{"compound": "Co5Ni6Pd", "space_group": "Cmmm", "method": "r²SCAN", "mean Bader charge (Co) [e]": 0.18, "mean Bader charge (Ni) [e]": -0.08, "mean Bader charge (Pd) [e]": -0.45}
{"compound": "MnCr2NbO8", "space_group": "Cmmm", "method": "r2SCAN+U", "mean Bader charge (Mn) [e]": 2.03, "mean Bader charge (Cr) [e]": 2.02, "mean Bader charge (Nb) [e]": 2.92, "mean Bader charge (O) [e]": -1.12}
{"compound": "Ba3MgGa3", "space_group": "P6_3/mmc", "method": "r²SCAN", "mean Bader charge (Ba) [e]": 1.08, "mean Bader charge (Mg) [e]": 0.18, "mean Bader charge (Ga) [e]": -1.14}
{"compound": "Cs2HF", "space_group": "R-3m", "method": "r2SCAN+rVV10", "mean Bader charge (Cs) [e]": 0.82, "mean Bader charge (H) [e]": -0.76, "mean Bader charge (F) [e]": -0.89}
{"compound": "AgCu2TeSe4", "space_group": "I-42m", "method": "r2SCAN+rVV10", "mean Bader charge (Ag) [e]": 0.32, "mean Bader charge (Cu) [e]": 0.46, "mean Bader charge (Te) [e]": 0.72, "mean Bader charge (Se) [e]": -0.49}
{"compound": "BaCaPtGa", "space_group": "Amm2", "method": "r²SCAN", "mean Bader charge (Ba) [e]": 1.16, "mean Bader charge (Ca) [e]": 1.31, "mean Bader charge (Pt) [e]": -1.79, "mean Bader charge (Ga) [e]": -0.69}
{"compound": "C11H12Cl4CuN2", "space_group": "C2/c", "method": "r2SCAN+rVV10", "mean Bader charge (N) [e]": -1.34, "mean Bader charge (H) [e]": 0.15, "mean Bader charge (Cu) [e]": 0.97, "mean Bader charge (C) [e]": 0.23, "mean Bader charge (Cl) [e]": -0.65}
{"compound": "C13H14Cl2SiZr", "space_group": "P-1", "method": "r2SCAN+rVV10", "mean Bader charge (Zr) [e]": 2.18, "mean Bader charge (Si) [e]": 2.89, "mean Bader charge (C) [e]": -0.36, "mean Bader charge (H) [e]": 0.07, "mean Bader charge (Cl) [e]": -0.68}
{"compound": "Ti2SeS3", "space_group": "Pm", "method": "r2SCAN+rVV10", "mean Bader charge (Ti) [e]": 1.82, "mean Bader charge (Se) [e]": -0.79, "mean Bader charge (S) [e]": -0.95}
{"compound": "Mn2Co3Ge", "space_group": "Cmmm", "method": "r²SCAN", "mean Bader charge (Mn) [e]": 0.53, "mean Bader charge (Co) [e]": -0.35, "mean Bader charge (Ge) [e]": -0.03}
{"compound": "LaMg4", "space_group": "I4/m", "method": "r²SCAN", "mean Bader charge (La) [e]": 0.74, "mean Bader charge (Mg) [e]": -0.18}
{"compound": "ScFe4B2", "space_group": "Cmmm", "method": "r²SCAN", "mean Bader charge (Sc) [e]": 1.61, "mean Bader charge (Fe) [e]": 0.04, "mean Bader charge (B) [e]": -0.88}
{"compound": "Ba3ScSb3", "space_group": "P2_1/c", "method": "r2SCAN+rVV10", "mean Bader charge (Ba) [e]": 1.32, "mean Bader charge (Sc) [e]": 1.51, "mean Bader charge (Sb) [e]": -1.82}
{"compound": "Ir2CuZn", "space_group": "C2/m", "method": "r²SCAN", "mean Bader charge (Ir) [e]": -0.42, "mean Bader charge (Cu) [e]": 0.27, "mean Bader charge (Zn) [e]": 0.57}
{"compound": "NbV5C3", "space_group": "C2/m", "method": "r²SCAN", "mean Bader charge (Nb) [e]": 1.06, "mean Bader charge (V) [e]": 1.01, "mean Bader charge (C) [e]": -2.04}
{"compound": "Sr10Fe10O27", "space_group": "Pmm2", "method": "r2SCAN+U", "mean Bader charge (Sr) [e]": 1.62, "mean Bader charge (Fe) [e]": 1.82, "mean Bader charge (O) [e]": -1.27}
{"compound": "Ag3SbI2F6", "space_group": "C2/m", "method": "r²SCAN", "mean Bader charge (Ag) [e]": 0.50, "mean Bader charge (Sb) [e]": 3.38, "mean Bader charge (I) [e]": -0.24, "mean Bader charge (F) [e]": -0.73}
{"compound": "Ca5AsN5", "space_group": "Pbcm", "method": "r²SCAN", "mean Bader charge (Ca) [e]": 1.44, "mean Bader charge (As) [e]": 2.05, "mean Bader charge (N) [e]": -1.85}
{"compound": "Ra2La4CuPtO10", "space_group": "Cmmm", "method": "r2SCAN+U", "mean Bader charge (Ra) [e]": 1.58, "mean Bader charge (La) [e]": 2.08, "mean Bader charge (Cu) [e]": 1.00, "mean Bader charge (Pt) [e]": 0.69, "mean Bader charge (O) [e]": -1.32}
{"compound": "C5H6N2O4", "space_group": "C2/c", "method": "r2SCAN+rVV10", "mean Bader charge (C) [e]": 0.08, "mean Bader charge (H) [e]": 0.13, "mean Bader charge (O) [e]": -0.49, "mean Bader charge (N) [e]": 0.41}
{"compound": "Y8InSb3Te4", "space_group": "R-3m", "method": "r2SCAN+rVV10", "mean Bader charge (Y) [e]": 1.69, "mean Bader charge (In) [e]": -2.04, "mean Bader charge (Sb) [e]": -1.85, "mean Bader charge (Te) [e]": -1.48}
{"compound": "Sc2TiPt9", "space_group": "P4/mmm", "method": "r²SCAN", "mean Bader charge (Sc) [e]": 1.72, "mean Bader charge (Ti) [e]": 1.70, "mean Bader charge (Pt) [e]": -0.57}
{"compound": "ScZrTa2C4", "space_group": "I4/mmm", "method": "r²SCAN", "mean Bader charge (Sc) [e]": 1.71, "mean Bader charge (Zr) [e]": 2.01, "mean Bader charge (Ta) [e]": 2.03, "mean Bader charge (C) [e]": -1.95}
{"compound": "Ni8Rh2Ge", "space_group": "C2/m", "method": "r²SCAN", "mean Bader charge (Ni) [e]": 0.04, "mean Bader charge (Rh) [e]": -0.25, "mean Bader charge (Ge) [e]": 0.17}